DFT results

Rb2SeF6 (space group Fm-3m) | DFT-r2SCAN | volume of the unit cell (Z = 4) 645.1 Å³